| compound | symmetry | method | result | expt. |
|---|---|---|---|---|
| Mn2Rh | Cmcm, No. 63 | r²SCAN | energy above hull 0.0 meV/atom; cohesive energy 4.36 eV/atom; states at Fermi level 0.45 per eV per atom; unenhanced Sommerfeld coefficient 3.18 mJ/(mol K²); density 8.45 g/cm³ | - |
| LaPd4Zn6 | P-6m2, No. 187 | r²SCAN | energy above hull 82 meV/atom; cohesive energy 3.16 eV/atom; states at Fermi level 0.34 per eV per atom; unenhanced Sommerfeld coefficient 8.8 mJ/(mol K²); density 8.58 g/cm³ | - |
| ZrBi2 | C2/m, No. 12 | r2SCAN+rVV10 | energy above hull 35 meV/atom; cohesive energy 4.04 eV/atom; states at Fermi level 0.30 per eV per atom; unenhanced Sommerfeld coefficient 2.16 mJ/(mol K²); density 10.32 g/cm³; formation energy with spin-orbit coupling -0.325 eV/atom | - |
| Sr2NiRh2 | Cmce, No. 64 | r²SCAN | energy above hull 11 meV/atom; cohesive energy 4.02 eV/atom; states at Fermi level 0.50 per eV per atom; unenhanced Sommerfeld coefficient 5.85 mJ/(mol K²); density 6.68 g/cm³ | - |
| MoMnFe4 | F-43m, No. 216 | r²SCAN | energy above hull 83 meV/atom; cohesive energy 4.50 eV/atom; states at Fermi level 0.67 per eV per atom; unenhanced Sommerfeld coefficient 9.54 mJ/(mol K²); density 8.11 g/cm³ | - |
| Pd2InSn2 | Pmmn, No. 59 | r²SCAN | energy above hull 62 meV/atom; cohesive energy 3.83 eV/atom; states at Fermi level 0.31 per eV per atom; unenhanced Sommerfeld coefficient 3.60 mJ/(mol K²); density 9.10 g/cm³; formation energy with spin-orbit coupling -0.397 eV/atom | - |
| Y2IrGa3 | P6_3/mmc, No. 194 | r²SCAN | energy above hull 47 meV/atom; cohesive energy 4.80 eV/atom; states at Fermi level 0.24 per eV per atom; unenhanced Sommerfeld coefficient 3.36 mJ/(mol K²); density 8.63 g/cm³; formation energy with spin-orbit coupling -0.818 eV/atom | - |
| TiIrGa | P-62m | r²SCAN | energy above hull 0.0 meV/atom; cohesive energy 5.75 eV/atom; states at Fermi level 0.14 per eV per atom; unenhanced Sommerfeld coefficient 0.99 mJ/(mol K²); density 11.44 g/cm³; formation energy with spin-orbit coupling -0.860 eV/atom | - |
| Ba3Al2GeSi | Imm2, No. 44 | r²SCAN | energy above hull 0.0 meV/atom; cohesive energy 3.64 eV/atom; states at Fermi level 0.38 per eV per atom; unenhanced Sommerfeld coefficient 6.30 mJ/(mol K²); density 4.22 g/cm³ | - |
| FeNi4Cu | Pmmm, No. 47 | r²SCAN | energy above hull 87 meV/atom; cohesive energy 4.53 eV/atom; states at Fermi level 1.16 per eV per atom; unenhanced Sommerfeld coefficient 16.38 mJ/(mol K²); density 9.01 g/cm³ | - |
| Sc4SeS3 | Pm-3m, No. 221 | r²SCAN | energy above hull 62 meV/atom; cohesive energy 5.45 eV/atom; states at Fermi level 0.54 per eV per atom; unenhanced Sommerfeld coefficient 10.24 mJ/(mol K²); density 4.01 g/cm³ | - |
| Sc2NiP | Amm2 | r²SCAN | energy above hull 0.0 meV/atom; cohesive energy 5.12 eV/atom; states at Fermi level 0.48 per eV per atom; unenhanced Sommerfeld coefficient 4.52 mJ/(mol K²); density 4.47 g/cm³ | - |
| V5MoFe4 | P4/mmm, No. 123 | r²SCAN | energy above hull 57 meV/atom; cohesive energy 4.82 eV/atom; states at Fermi level 0.68 per eV per atom; unenhanced Sommerfeld coefficient 16.1 mJ/(mol K²); density 7.28 g/cm³ | - |
| ZrTi2S | Pnma, No. 62 | r²SCAN | energy above hull 24 meV/atom; cohesive energy 5.45 eV/atom; states at Fermi level 0.52 per eV per atom; unenhanced Sommerfeld coefficient 4.88 mJ/(mol K²); density 5.55 g/cm³ | - |
| Ce3NbO6Cl3 | P63/m | r2SCAN+U | energy above hull 0.0 meV/atom; states at Fermi level 0.92 per eV per atom; unenhanced Sommerfeld coefficient 28.1 mJ/(mol K²); density 5.90 g/cm³ | - |
| Ti3VCo2 | P4/mmm, No. 123 | r²SCAN | energy above hull 34 meV/atom; cohesive energy 4.94 eV/atom; states at Fermi level 0.90 per eV per atom; unenhanced Sommerfeld coefficient 12.72 mJ/(mol K²); density 6.18 g/cm³ | - |
| MgAg6Zn6 | Immm | r²SCAN | energy above hull 8 meV/atom; cohesive energy 2.21 eV/atom; states at Fermi level 0.27 per eV per atom; unenhanced Sommerfeld coefficient 8.3 mJ/(mol K²); density 8.41 g/cm³ | - |
| La4IrTe2Se | P2/m, No. 10 | r2SCAN+rVV10 | energy above hull 11 meV/atom; cohesive energy 5.71 eV/atom; states at Fermi level 0.73 per eV per atom; unenhanced Sommerfeld coefficient 13.76 mJ/(mol K²); density 7.26 g/cm³; formation energy with spin-orbit coupling -1.678 eV/atom | - |
| USe2Br | Cmcm, No. 63 | r2SCAN+rVV10 | energy above hull 113 meV/atom; cohesive energy 4.51 eV/atom; states at Fermi level 0.36 per eV per atom; unenhanced Sommerfeld coefficient 3.44 mJ/(mol K²); density 7.41 g/cm³; formation energy with spin-orbit coupling -1.310 eV/atom | - |
| Hf3Ir2Zn3 | P-62m | r²SCAN | energy above hull 111 meV/atom; cohesive energy 5.30 eV/atom; states at Fermi level 0.49 per eV per atom; unenhanced Sommerfeld coefficient 9.12 mJ/(mol K²); density 13.02 g/cm³; formation energy with spin-orbit coupling -0.579 eV/atom | - |
| Sc8Cu2Zn | C2/m, No. 12 | r²SCAN | energy above hull 89 meV/atom; cohesive energy 3.87 eV/atom; states at Fermi level 0.82 per eV per atom; unenhanced Sommerfeld coefficient 21.3 mJ/(mol K²); density 3.98 g/cm³ | - |
| Sn | Fm-3m, No. 225 | r²SCAN | energy above hull 246 meV/atom; cohesive energy 3.01 eV/atom; states at Fermi level 0.51 per eV per atom; unenhanced Sommerfeld coefficient 1.20 mJ/(mol K²); density 7.21 g/cm³; formation energy with spin-orbit coupling 0.252 eV/atom | Sn (grey, Fd-3m): formation enthalpy -2 kJ/mol, or -0.021 eV/atom (298 K); Sn (phase not stated): cohesive energy 3.12 eV per atom (atomization enthalpy at 0 K); Sn (white tin (tetragonal), I41/amd): density 7.31 g/cm³; Sn (β (white), I41/amd): Sommerfeld coefficient 1.78 mJ/(mol K²) |
| EuPd | Cmcm | r²SCAN | energy above hull 0.0 meV/atom; cohesive energy 3.85 eV/atom; states at Fermi level 0.87 per eV per atom; unenhanced Sommerfeld coefficient 4.10 mJ/(mol K²); density 8.64 g/cm³ | - |
| Li7Yb2CuN4 | Imm2, No. 44 | r²SCAN | energy above hull 83 meV/atom; cohesive energy 3.35 eV/atom; states at Fermi level 0.29 per eV per atom; unenhanced Sommerfeld coefficient 9.5 mJ/(mol K²); density 4.97 g/cm³; formation energy with spin-orbit coupling -0.632 eV/atom | - |
| HfTi | Cmcm, No. 63 | r²SCAN | energy above hull 33 meV/atom; cohesive energy 5.50 eV/atom; states at Fermi level 0.87 per eV per atom; unenhanced Sommerfeld coefficient 4.12 mJ/(mol K²); density 9.47 g/cm³; formation energy with spin-orbit coupling 0.014 eV/atom | - |
| Ba2Ag3ZnSn4 | P-4m2, No. 115 | r²SCAN | energy above hull 16 meV/atom; cohesive energy 3.14 eV/atom; states at Fermi level 0.40 per eV per atom; unenhanced Sommerfeld coefficient 9.5 mJ/(mol K²); density 7.13 g/cm³; formation energy with spin-orbit coupling -0.426 eV/atom | - |
| V2Cu3Ga8 | I-43d, No. 220 | r²SCAN | energy above hull 0.0 meV/atom; cohesive energy 3.59 eV/atom; states at Fermi level 0.22 per eV per atom; unenhanced Sommerfeld coefficient 6.9 mJ/(mol K²); density 7.06 g/cm³ | - |
| Fe8Si2B3 | Pmmn | r²SCAN | energy above hull 20 meV/atom; cohesive energy 5.26 eV/atom; states at Fermi level 0.45 per eV per atom; unenhanced Sommerfeld coefficient 13.9 mJ/(mol K²); density 6.89 g/cm³ | - |
| SrIrZn3 | P4/nmm, No. 129 | r²SCAN | energy above hull 0.0 meV/atom; cohesive energy 3.05 eV/atom; states at Fermi level 0.44 per eV per atom; unenhanced Sommerfeld coefficient 5.20 mJ/(mol K²); density 7.63 g/cm³; formation energy with spin-orbit coupling -0.376 eV/atom | - |
| LaSnSb | Cmcm, No. 63 | r2SCAN+rVV10 | energy above hull 130 meV/atom; cohesive energy 4.38 eV/atom; states at Fermi level 0.45 per eV per atom; unenhanced Sommerfeld coefficient 3.15 mJ/(mol K²); density 7.23 g/cm³; formation energy with spin-orbit coupling -0.888 eV/atom | - |
| Y3Pt7Cu2 | R-3m, No. 166 | r²SCAN | energy above hull 31 meV/atom; cohesive energy 5.93 eV/atom; states at Fermi level 0.61 per eV per atom; unenhanced Sommerfeld coefficient 17.2 mJ/(mol K²); density 13.77 g/cm³; formation energy with spin-orbit coupling -0.919 eV/atom | - |
| La3Bi2Sb | Immm | r2SCAN+rVV10 | energy above hull 1 meV/atom; cohesive energy 4.81 eV/atom; states at Fermi level 0.08 per eV per atom; unenhanced Sommerfeld coefficient 1.08 mJ/(mol K²); density 7.39 g/cm³; formation energy with spin-orbit coupling -1.374 eV/atom | - |